Formula, Space group, Method, Result
V2Eu2CaO8, #166, DFT-r2SCAN, net magnetization 0.94 T
Cs3ThPu2Se6, C2/m, r²SCAN+rVV10, net magnetization 0.31 T; spin polarization at E_F 100 %
LiPuO6P, #2, r²SCAN+U, net magnetization 0.20 T
Be2K3Cl8, #166, r²SCAN+rVV10, net magnetization 0.036 T; spin polarization at E_F -90 %
Eu2RhPdGa4, Amm2, DFT-r2SCAN, net magnetization 1.02 T; spin polarization at E_F 47 %
AgCeFr2Br6, #225, r²SCAN+U, net magnetization 0.031 T
MnNbAs, #189, DFT-r2SCAN, net magnetization 0.23 T; spin polarization at E_F 23 %
NbGdRa2O6, #225, DFT-r2SCAN, net magnetization 0.51 T
Pd2RhFe, #59, DFT-r2SCAN, net magnetization 1.06 T; spin polarization at E_F -55 %
CrY2Na3O6, #12, r²SCAN+U, net magnetization 0.23 T
In2Sr8Ge, #12, DFT-r2SCAN, net magnetization 0.052 T; spin polarization at E_F 87 %
V3Cs6Br14, #143, r²SCAN+U+rVV10, net magnetization 0.090 T
V3Rb6Br14, #143, r²SCAN+U+rVV10, net magnetization 0.10 T
CeNa5O5, #12, DFT-r2SCAN, net magnetization 0.073 T; spin polarization at E_F -98 %
MoVTi, #156, DFT-r2SCAN, net magnetization 0.11 T; spin polarization at E_F -10 %
MoCrLaCaO6, #7, r²SCAN+U, net magnetization 0.097 T
La3MnO6, Cmc21, r²SCAN+U, net magnetization 0.29 T
Zr2Sc6La, #187, DFT-r2SCAN, net magnetization 0.17 T; spin polarization at E_F -10 %
Ga7Fe5La, #44, DFT-r2SCAN, net magnetization 0.72 T; spin polarization at E_F -41 %
PuNaO2, #15, DFT-r2SCAN, net magnetization 0.98 T
Cr3Pt12Al, P4/mmm, DFT-r2SCAN, net magnetization 0.44 T; spin polarization at E_F 49 %
CuNi9O10, P-1, r²SCAN+U, net magnetization 0.064 T
WMgEu2O6, #87, DFT-r2SCAN, net magnetization 1.34 T
Cu3O2(AsF6), C2/m, r²SCAN+U+rVV10, net magnetization 0.15 T; spin polarization at E_F -100 %